DFT results

According to rigid-ion Morse (force field), Zn$_2$SiO$_4$ (Pbam, orthorhombic) (remark: without LO-TO splitting) has a highest optical phonon frequency at Γ of 902 1/cm.
At the r2SCAN with spin–orbit coupling level, electrons in AlSiP (P3m1) shows a peak relaxation-time-normalized power factor at 600 K with S at least 100 μV K⁻¹ in absolute value of 37 ×10¹⁰ W/(m K² s).
At the r2SCAN+rVV10 level, tetragonal MgF$_2$ (100) on cubic Si (110), fit 2 shows a separation work of 0.655 J m⁻², a shortest interatomic distance across the interface of 1.73 Å and a dipole potential step across the interface of -0.956 eV.
At the DFT-r2SCAN level, LaCeO$_2$Se (P3m1, trigonal) shows a VB effective density of states at room temperature of 1.5e+21 cm⁻³, a spacing between the uppermost valence band and the next one of like spin of 2.05 eV and an absolute VBM↑–VBM↓ separation of 2.00 eV.
According to r2SCAN with HSE06 band edges, a magnesium-on-indium substitution in InF$_3$ (R$\bar{3}$c, rhombohedral) (in the growth regime where the defect forms most readily) (remark: further charges may be stable) has a defect formation energy of the -1 charge state for E$_F$ at the valence band edge of 3.94 eV.
According to DFT-r2SCAN, Zr$_4$CoNi$_3$Ge$_4$ (P$\bar{4}$3m, cubic) has a net spin moment of 0.08 μB per atom.
At the PBEsol, with HSE06's band energies level, 2H-MoS$_2$ (P6$_3$/mmc, hexagonal) (carriers: electrons) shows an electron mobility μ$_e$ along the most favorable axis, from full electron–phonon matrix elements of 190 cm² V⁻¹ s⁻¹, an ab-plane electron mobility μ$_e$ for tetragonal, trigonal or hexagonal symmetry of 190 cm² V⁻¹ s⁻¹, an electron mobility μ$_n$ parallel to c (tetragonal, trigonal or hexagonal symmetry) of 14 cm² V⁻¹ s⁻¹, a weighted electron mobility of 670 cm² V⁻¹ s⁻¹, an electron transport relaxation time τ$_e$ of 48 fs and an abs(S) at n$_e$ = 10¹⁸ cm⁻³ (same model) of 560 μV K⁻¹.
At the r2SCAN+rVV10 level, RbCaBr$_2$F (P4/mmm, tetragonal) shows an in-plane (ab) electron effective mass of 0.36 mₑ and a conduction-band effective mass along c of 0.42 mₑ.